Calculated properties

* AlInSc4 (space group P-6m2, hexagonal): HSE06 cell volume V 133.5 Å³, number of formula units Z 1